Simulation summary

crystal, space group, case, functional, remark, result
C30H22Cl4CuN8O4, P-1, -, HSE06, -, sizes of the largest moments within atomic spheres (Cu) 0.70 μB
SnVF4, "Cmmm, No. 65", -, r²SCAN+U, -, effective density of valence states at 300 K 4.1e+20 per cm³; distance to the next valence band of its spin 0.17 eV; distance to the valence top of the other spin 1.84 eV
BaYAgTe3, "P21/m, No. 11", -, r²SCAN+rVV10 shifted to the HSE06 gap, -, refractive index at 589 nm (at 37° from c) 3.04; refractive index at 589 nm (along b) 3.13; refractive index at 589 nm (at 52° from a) 3.16
Pd5Sn, C2/m, -, r2SCAN, -, resistivity times mean free path along worst axis 13.6 ×10⁻¹⁶ Ω m²
Mg2(BO3)F, "Pnma, No. 62", V_B, r²SCAN with HSE06 band edges, -, transition level above valence band (+2/+1) 0.38 eV; transition level below conduction band (+2/+1) 6.16 eV; transition level above valence band (+1/-1) 2.54 eV; transition level below conduction band (+1/-1) 4.00 eV; transition level above valence band (-1/-2) 3.24 eV; transition level below conduction band (-1/-2) 3.30 eV
Sc5Co4Pd, "P4/mmm, No. 123", -, r2SCAN, -, magnetisation 0.093 T; spin polarisation at Fermi level 30 %
Lu2Zn17, R-3m, -, r2SCAN, -, plasma frequency 4.41 eV; rms Fermi velocity 7.47 ×10⁵ m/s; resistivity times mean free path 19.8 ×10⁻¹⁶ Ω m²; lowest plasma frequency 4.34 eV; highest plasma frequency 4.54 eV; resistivity times mean free path along best axis 19.2 ×10⁻¹⁶ Ω m²
Mg2Ga4Ge, "I4/mmm, No. 139", -, r2SCAN, -, unscreened plasma energy of free electrons 4.84 eV; least unscreened plasma energy over polarisations 2.90 eV; lowest plasmon 13.99 eV; plasmonic quality −ε1/ε2 at 633 nm 0.06; sunlight absorbed by an opaque piece 33 %; daylight through a 10 nm film 10 %
Sc14ZrNb, "Amm2, No. 38", -, r2SCAN, -, largest spin moment within a sphere 0.62 μB
CoPdGa2, P4/mmm, -, r2SCAN, -, site moments (Co) 1.06 μB; site moments (Pd) 0.05 μB
RhSnF6, "P-1, No. 2", -, r2SCAN, -, net magnetic moment 0.12 μB/atom
Ca2AuZn3Al4, "P-4m2, No. 115", -, r2SCAN, -, reflectance (450 nm) 53 %; reflectance (550 nm) 56 %; reflectance (633 nm) 52 %; reflectance (650 nm) 52 %
hollandite-type BaRu6O12, -, at T = 600 K, r2SCAN, -, frequency below which heat is carried in 100 nm grains (50%) 66 cm-1; frequency below which heat is carried in 100 nm grains (90%) 233 cm-1
Be2SnPbAs4, "I-4, No. 82", -, HSE06, -, lattice constant a 5.635 Å; lattice constant c 11.36 Å; density 5.927 g/cm³; mean distance to the nearest neighbour 2.364 Å; shortest distance from Be to its first shell of neighbours 2.266 Å; longest distance from Be to its first shell of neighbours 2.278 Å
CsZn4Sb3O12, "R3, No. 146", -, r2SCAN, -, quadrupole coupling size (Sb) 64.4 MHz; highest NQR line (Sb) 17.5 MHz
RbMnRuAs2, "I-4m2, No. 119", -, r2SCAN, -, volume 22.6 Å³/atom
Ga2Al3P3Se3, "Pmc21, No. 26", -, r²SCANh, -, formation energy -0.79 eV/atom
BiPoI, P3m1, -, r²SCAN+rVV10, -, calculated band gap 0.97 eV
CaSc2O4 (calcium scandate), "P21/m, No. 11", -, LDA, doubtful, hole mass (harmonic mean over directions) 1.232 m_e
Sc3Pd2Ag, "P4/mmm, No. 123", -, MACE-MPA-0 (machine-learned potential), -, lowest optical phonon at the zone centre (negative if imaginary) 65.63 cm⁻¹
Mg2PdO4, "Cmmm, No. 65", -, r2SCAN, -, hole mass (along a) 1.8 m_e; hole mass (along b) 1.8 m_e; hole mass (along c) 2.7 m_e
cubic zirconium vanadate, "Pa-3, No. 205", -, r2SCAN, -, formation energy -2.89 eV/atom
tetragonal ZrAl3 (001) deposited on orthorhombic Cu3Sn (001), -, -, r²SCAN+rVV10, -, work of separation 2.37 J/m²; shortest distance across 2.65 Å; contact potential -0.386 eV
Ag2VO2(PO4) (silver vanadium phosphorus oxide), "C2/m, No. 12", -, r²SCAN with spin–orbit coupling, "The holes are so heavy that they may hop rather than move in bands, which the calculation assumes", "undoped conductivity over relaxation time (best conducting, 900 K) 0.00013 ×10¹⁸ per Ω m s; undoped conductivity over relaxation time (second, 900 K) 2.8e-05 ×10¹⁸ per Ω m s; undoped conductivity over relaxation time (third, 900 K) 2.3e-05 ×10¹⁸ per Ω m s"